With r²SCAN+rVV10, we obtain for CuGa3As2Te2 (space group P-4m2) a lattice thermal conductivity along the a axis at 300 K from the Boltzmann transport equation with r2SCAN of 15.66 W m⁻¹ K⁻¹, a b-axis lattice thermal conductivity at 300 K from the Boltzmann transport equation with r2SCAN of 15.66 W m⁻¹ K⁻¹, a κ_L,c(300 K) from DFT (r2SCAN) + phonon BTE of 9.88 W m⁻¹ K⁻¹, a phonon mean free path at which the normalized cumulative κ_L reaches 0.5 (BTE with r2SCAN, T = 300 K) of 95.5 nm, an isotopically pure average lattice thermal conductivity at 300 K (r2SCAN, BTE) of 14.10 W m⁻¹ K⁻¹ and a r2SCAN+rVV10 four-phonon scattering fraction for heat-carrying modes at 300 K of 12.3 %.

Calculations on AuScS2 (space group R-3m) with r2SCAN yield a lattice thermal conductivity along the a axis at 300 K from the Boltzmann transport equation with r2SCAN of 6.87 W m⁻¹ K⁻¹, a b-axis lattice thermal conductivity at 300 K from the Boltzmann transport equation with r2SCAN of 6.87 W m⁻¹ K⁻¹, a κ_L,c(300 K) from DFT (r2SCAN) + phonon BTE of 9.56 W m⁻¹ K⁻¹, a phonon mean free path at which the normalized cumulative κ_L reaches 0.5 (BTE with r2SCAN, T = 300 K) of 28.7 nm, an isotopically pure average lattice thermal conductivity at 300 K (r2SCAN, BTE) of 7.78 W m⁻¹ K⁻¹ and a four-phonon (4ph) share of scattering among the phonons responsible for heat transport at 300 K from the Peierls–Boltzmann equation in r2SCAN of 12.0 %.

With r2SCAN, we obtain for LiGaGe2N4 (space group Pc) a lattice thermal conductivity along the a axis at 300 K from the Boltzmann transport equation with r2SCAN of 62.78 W m⁻¹ K⁻¹, a b-axis lattice thermal conductivity at 300 K from the Boltzmann transport equation with r2SCAN of 61.65 W m⁻¹ K⁻¹, a κ_L,c(300 K) from DFT (r2SCAN) + phonon BTE of 69.18 W m⁻¹ K⁻¹, a phonon mean free path at which the normalized cumulative κ_L reaches 0.5 (BTE with r2SCAN, T = 300 K) of 305.5 nm, an isotopically pure average lattice thermal conductivity at 300 K (r2SCAN, BTE) of 71.40 W m⁻¹ K⁻¹ and a four-phonon (4ph) share of scattering among the phonons responsible for heat transport at 300 K from the Peierls–Boltzmann equation in r2SCAN of 1.9 %.

Calculations on OsSbSe (space group P21/c) with r²SCAN+rVV10 yield a lattice thermal conductivity along the a axis at 300 K from the Boltzmann transport equation with r2SCAN of 23.52 W m⁻¹ K⁻¹, a b-axis lattice thermal conductivity at 300 K from the Boltzmann transport equation with r2SCAN of 21.15 W m⁻¹ K⁻¹, a κ_L,c(300 K) from DFT (r2SCAN) + phonon BTE of 23.20 W m⁻¹ K⁻¹, a phonon mean free path at which the normalized cumulative κ_L reaches 0.5 (BTE with r2SCAN, T = 300 K) of 91.9 nm, an isotopically pure average lattice thermal conductivity at 300 K (r2SCAN, BTE) of 23.91 W m⁻¹ K⁻¹ and a four-phonon (4ph) share of scattering among the phonons responsible for heat transport at 300 K from the Peierls–Boltzmann equation in r2SCAN of 2.2 %.

Calculations on Ti2VO5 (space group C2/c) with r2SCAN (remark: without scattering by spins) yield a lattice thermal conductivity along the a axis at 300 K from the Boltzmann transport equation with r2SCAN of 8.75 W m⁻¹ K⁻¹, a b-axis lattice thermal conductivity at 300 K from the Boltzmann transport equation with r2SCAN of 9.14 W m⁻¹ K⁻¹, a κ_L,c(300 K) from DFT (r2SCAN) + phonon BTE of 10.43 W m⁻¹ K⁻¹, an isotopically pure average lattice thermal conductivity at 300 K (r2SCAN, BTE) of 9.50 W m⁻¹ K⁻¹ and a r2SCAN-BTE phonon thermal conductivity at 300 K, maximised over all directions of 10.53 W m⁻¹ K⁻¹.

With r2SCAN, we obtain for Cu2In2SeS3 (space group C2) a lattice thermal conductivity along the a axis at 300 K from the Boltzmann transport equation with r2SCAN of 7.59 W m⁻¹ K⁻¹, a b-axis lattice thermal conductivity at 300 K from the Boltzmann transport equation with r2SCAN of 6.36 W m⁻¹ K⁻¹, a κ_L,c(300 K) from DFT (r2SCAN) + phonon BTE of 7.06 W m⁻¹ K⁻¹, a phonon mean free path at which the normalized cumulative κ_L reaches 0.5 (BTE with r2SCAN, T = 300 K) of 203.0 nm, an isotopically pure average lattice thermal conductivity at 300 K (r2SCAN, BTE) of 6.96 W m⁻¹ K⁻¹ and a four-phonon (4ph) share of scattering among the phonons responsible for heat transport at 300 K from the Peierls–Boltzmann equation in r2SCAN of 16.9 %.

Calculations on YbPo (space group Fm-3m) with r2SCAN (remark: without scattering by electrons) yield a lattice thermal conductivity along the a axis at 300 K from the Boltzmann transport equation with r2SCAN of 9.45 W m⁻¹ K⁻¹, a b-axis lattice thermal conductivity at 300 K from the Boltzmann transport equation with r2SCAN of 9.45 W m⁻¹ K⁻¹, a κ_L,c(300 K) from DFT (r2SCAN) + phonon BTE of 9.45 W m⁻¹ K⁻¹, an isotopically pure average lattice thermal conductivity at 300 K (r2SCAN, BTE) of 9.50 W m⁻¹ K⁻¹ and a r2SCAN-BTE phonon thermal conductivity at 300 K, maximised over all directions of 9.45 W m⁻¹ K⁻¹.

Calculations on CdZn4Se5 (space group I-4m2) with r²SCAN+rVV10 yield a lattice thermal conductivity along the a axis at 300 K from the Boltzmann transport equation with r2SCAN of 8.13 W m⁻¹ K⁻¹, a b-axis lattice thermal conductivity at 300 K from the Boltzmann transport equation with r2SCAN of 8.13 W m⁻¹ K⁻¹, a κ_L,c(300 K) from DFT (r2SCAN) + phonon BTE of 5.03 W m⁻¹ K⁻¹, a phonon mean free path at which the normalized cumulative κ_L reaches 0.5 (BTE with r2SCAN, T = 300 K) of 78.9 nm, an isotopically pure average lattice thermal conductivity at 300 K (r2SCAN, BTE) of 7.30 W m⁻¹ K⁻¹ and a four-phonon (4ph) share of scattering among the phonons responsible for heat transport at 300 K from the Peierls–Boltzmann equation in r2SCAN of 20.0 %.